Calculated properties

In2GeSe (No. 122), indium-site iron, growth conditions most conducive to defect formation; r²SCAN+rVV10 with HSE06 band edges (remark: further charges may be stable); formation energy with the Fermi level at midgap: 1.68 eV
KRbH2F4 (No. 97), pressure: 4 GPa; DFT-PBEsol; lowest ω_opt(Γ) (< 0 if imaginary): 70.52 cm-1; mean clamped-ion dielectric constant: 2.059; directionally averaged long-wavelength refractive index: 1.435; linear birefringence (e-ray index minus o-ray index): -0.018
ordered InAs0.25P0.75 (No. 121); an optimally tuned hybrid (PBE-based); tuned fraction of short-range exact exchange: 21.8 %; Wannier spread Ω of the orbital used for tuning: 3.74 Å²
ScHf3Cu2 (No. 99); DFT-r2SCAN; Drude plasma frequency: 3.60 eV; Fermi velocity v_F (rms): 3.44 ×10⁵ m/s; resistivity–mean free path product (ρλ): 14.3 ×10⁻¹⁶ Ω m²; lowest Drude plasma frequency: 2.62 eV; Drude plasma energy (maximum over directions): 4.00 eV; electrical resistivity times electron mean free path (ρ·λ) for transport along the best axis: 11.6 ×10⁻¹⁶ Ω m²